Computed values

Task: estimate the PBE0 result for the complex formed by O-site C and Si-site Zr in alpha-quartz SiO<sub>2</sub> in P3<sub>2</sub>21, no. 154 (remark: C_O–Zr_Si(-1) has rearranged away from the named sites).
Answer: transition level above valence band (0/-1) 4.45 eV

Task: estimate the DD-RSH-CAM result for an interstitial H atom in ordered In<sub>0.25</sub>Al<sub>0.75</sub>N in Cm, no. 8.
Answer: transition level above valence band (+1/-1) 3.17 eV and transition level below conduction band (+1/-1) 0.92 eV

Task: estimate the HSE06 result for the complex formed by Al-site Be and Al-site Hf in wurtzite AlN in P6<sub>3</sub>mc, no. 186 (remark: at or just beyond a band edge in HSE06).
Answer: transition level above valence band (-1/-2) 5.94 eV and transition level below conduction band (-1/-2) -0.34 eV

Task: estimate the r2SCAN result for Al on Zr's site next to Ga on Hf's site in HfZrO4 in Pc (an ordered alloy) (remark: some electrons of Al_Zr–Ga_Hf(-4) may be the host's own; the host may rearrange around Al_Zr–Ga_Hf(-4)).
Answer: transition level above valence band (-2/-4) 4.65 eV

Q: What does HSE06 give for Hg-site Gd in ordered Hg<sub>0.25</sub>Cd<sub>0.75</sub>Te in P-43m, no. 215 (remark: further charges may be stable; 4f levels left out)?
A: The transition level above valence band (+1/0) is 1.12 eV and the transition level below conduction band (+1/0) is 0.00 eV.

Q: What does r²SCAN+rVV10 with HSE06 band edges give for Se on Zn's site in MgZnSe2 in R3m?
A: The transition level above valence band (-1/-2) is 2.17 eV and the transition level below conduction band (-1/-2) is 0.60 eV.

Task: estimate the DD-RSH-CAM result for Ti on Pb's site in PbTi3O7 in P21/m (remark: further charges may be stable).
Answer: transition level above valence band (+2/+1) 2.36 eV

Task: estimate the HSE06 result for Zn-site Li in RbZn<sub>2</sub>(BO<sub>3</sub>)Cl<sub>2</sub> in R32, no. 155 (remark: further charges may be stable).
Answer: transition level above valence band (0/-1) 1.01 eV and transition level below conduction band (0/-1) 4.60 eV

Q: What does r²SCAN with HSE06 band edges give for Si on Sb's site in kyawthuite (BiSbO4) in C2/c?
A: The transition level above valence band (0/-1) is 1.24 eV and the transition level below conduction band (0/-1) is 3.05 eV.

Task: estimate the HSE06 result for a Ca interstitial in K2NiF4-type Ca<sub>2</sub>SiO<sub>4</sub> (remark: further charges may be stable).
Answer: transition level above valence band (+2/+1) 5.25 eV, transition level below conduction band (+2/+1) 0.88 eV, transition level above valence band (+1/0) 5.74 eV and transition level below conduction band (+1/0) 0.39 eV

Q: What does DD-RSH-CAM give for Ag on Nb's site in Rb2AgNbS4 in Fddd?
A: The transition level above valence band (+1/0) is 1.01 eV, the transition level below conduction band (+1/0) is 3.21 eV, the transition level above valence band (0/-1) is 1.72 eV, the transition level below conduction band (0/-1) is 2.50 eV, the transition level above valence band (-1/-2) is 2.93 eV and the transition level below conduction band (-1/-2) is 1.29 eV.

Task: estimate the r²SCAN+rVV10 with HSE06 band edges result for Li on Hg's site in MgHgZn2Se4 in I-42m (remark: further charges may be stable).
Answer: transition level above valence band (0/-1) 0.23 eV and transition level below conduction band (0/-1) 1.75 eV

Q: What does HSE06 give for a Si interstitial in Mg<sub>2</sub>SiSe<sub>4</sub> in Pnma, no. 62?
A: The transition level above valence band (+4/+2) is 0.54 eV, the transition level below conduction band (+4/+2) is 2.53 eV, the transition level above valence band (+2/0) is 1.37 eV, the transition level below conduction band (+2/0) is 1.70 eV, the transition level above valence band (0/-2) is 2.28 eV and the transition level below conduction band (0/-2) is 0.78 eV.

Q: What does r2SCAN give for the complex formed by O-site F and a Mg vacancy in B1 MgO?
A: The transition level above valence band (+1/0) is -0.07 eV and the transition level above valence band (0/-1) is 0.29 eV.

Task: estimate the r²SCAN+rVV10 with HSE06 band edges result for a Zr vacancy in 1T-ZrS<sub>2</sub> in P-3m1, no. 164 (remark: further charges may be stable).
Answer: transition level above valence band (+2/0) 0.13 eV, transition level below conduction band (+2/0) 1.55 eV, transition level above valence band (0/-2) 1.12 eV, transition level below conduction band (0/-2) 0.56 eV, transition level above valence band (-2/-4) 1.49 eV and transition level below conduction band (-2/-4) 0.19 eV

Q: What does r2SCAN give for the complex formed by O-site C and Hf-site Ca in baddeleyite-type HfO<sub>2</sub>?
A: The transition level above valence band (0/-1) is 2.67 eV, the transition level above valence band (-1/-3) is 2.91 eV and the transition level above valence band (-3/-4) is 3.33 eV.

Task: estimate the DD-RSH-CAM result for interstitial H in K2TeI6 in P21/c.
Answer: transition level above valence band (+1/0) 1.56 eV, transition level below conduction band (+1/0) 1.13 eV, transition level above valence band (0/-1) 1.83 eV and transition level below conduction band (0/-1) 0.86 eV

Task: estimate the PBE0 result for the complex formed by Si-site P and Si-site P in ZrSiO<sub>4</sub> in I4<sub>1</sub>/amd, no. 141 (remark: some electrons of P_Si–P_Si(-4) may be the host's own; P_Si–P_Si(-4) may not be converged).
Answer: transition level above valence band (-2/-4) 6.55 eV

Q: What does DD-RSH-CAM give for N-site S in Sr<sub>2</sub>PO<sub>3</sub>N in Pnma, no. 62?
A: The transition level above valence band (+1/-1) is 4.60 eV and the transition level below conduction band (+1/-1) is 2.08 eV.

Task: estimate the HSE06 result for K on Ba's site in BaTi5O11 in P21/c.
Answer: transition level above valence band (+3/+2) 1.25 eV and transition level below conduction band (+3/+2) 3.12 eV

Q: What does DD-RSH-CAM give for Mo on V's site in sulvanite Cu3VS4 in P-43m (remark: further charges may be stable)?
A: The transition level above valence band (+1/0) is 1.21 eV, the transition level below conduction band (+1/0) is 1.46 eV, the transition level above valence band (0/-2) is 2.20 eV and the transition level below conduction band (0/-2) is 0.46 eV.

Q: What does r²SCAN with HSE06 band edges give for N on O's site in MgCdO2 in Cm (site 2a at 0.31 0 0.46)?
A: The transition level above valence band (+1/0) is 0.84 eV, the transition level below conduction band (+1/0) is 1.58 eV, the transition level above valence band (0/-1) is 2.11 eV and the transition level below conduction band (0/-1) is 0.31 eV.

Q: What does HSE06 give for an O interstitial in Y<sub>2</sub>(CO<sub>3</sub>)<sub>3</sub> in I2<sub>1</sub>3, no. 199?
A: The transition level above valence band (+2/+1) is 0.37 eV, the transition level below conduction band (+2/+1) is 7.36 eV, the transition level above valence band (+1/0) is 1.78 eV and the transition level below conduction band (+1/0) is 5.95 eV.

Task: estimate the DD-RSH-CAM result for a W interstitial in BaWO<sub>4</sub> in P2<sub>1</sub>/c, no. 14.
Answer: transition level above valence band (+6/+5) 3.06 eV, transition level below conduction band (+6/+5) 3.48 eV, transition level above valence band (+1/0) 4.90 eV, transition level below conduction band (+1/0) 1.64 eV, transition level above valence band (0/-1) 5.54 eV and transition level below conduction band (0/-1) 1.00 eV

Q: What does HSE06 give for a Hg vacancy in wurtzite-stannite Cu<sub>2</sub>HgGeS<sub>4</sub> (remark: further charges may be stable)?
A: The transition level above valence band (0/-1) is 0.05 eV, the transition level below conduction band (0/-1) is 1.13 eV, the transition level above valence band (-1/-2) is 0.20 eV and the transition level below conduction band (-1/-2) is 0.99 eV.

Task: estimate the r²SCAN with HSE06 band edges result for an O vacancy in high-temperature monoclinic BiPO<sub>4</sub> (Wyck. 4f, x/a = 0.17, y/b = 0.58, z/c = 0.21) (remark: further charges may be stable).
Answer: transition level above valence band (+2/0) 2.71 eV and transition level below conduction band (+2/0) 2.58 eV

Task: estimate the r²SCAN with HSE06 band edges result for Cr on V's site in LaV3O9 in P21/m (site 4f at 0.44 0.57 0.3).
Answer: transition level above valence band (0/-1) 3.13 eV and transition level below conduction band (0/-1) 1.07 eV

Q: What does HSE06 give for a Se-on-W antisite in ordered W<sub>0.5</sub>Mo<sub>0.5</sub>Se<sub>2</sub> in Cmm2, no. 35?
A: The transition level above valence band (0/-1) is 0.66 eV, the transition level below conduction band (0/-1) is 0.83 eV, the transition level above valence band (-1/-2) is 1.40 eV and the transition level below conduction band (-1/-2) is 0.10 eV.

Task: estimate the r²SCAN with HSE06 band edges result for O-site Cl in cerussite (PbCO<sub>3</sub>) in Pnma, no. 62 (direct coordinates 0.1 0.25 0.59, Wyckoff symbol 4c).
Answer: transition level above valence band (+1/-1) 2.76 eV and transition level below conduction band (+1/-1) 1.87 eV

Task: estimate the r²SCAN with HSE06 band edges result for Sr-site Li in SrSc<sub>2</sub>O<sub>4</sub> in Pnma, no. 62.
Answer: transition level above valence band (+1/0) 0.52 eV, transition level below conduction band (+1/0) 4.64 eV, transition level above valence band (0/-1) 0.66 eV and transition level below conduction band (0/-1) 4.50 eV

Q: What does r2SCAN give for the complex formed by As-site C and As-site C in c-BAs?
A: The transition level above valence band (0/-2) is 0.19 eV.

Q: What does r²SCAN with HSE06 band edges give for C on N's site in BN in F-43m (remark: further charges may be stable)?
A: The transition level above valence band (0/-1) is 1.31 eV and the transition level below conduction band (0/-1) is 4.48 eV.